Calculated properties

Cu3 Li1 S2 (#115); HSE06; unit-cell volume: 86.76 Å³; number of atoms in the cell: 6
O2 Sn1 (#137); PBEsol (remark: doubtful); cell volume V (6 atoms): 68.39 Å³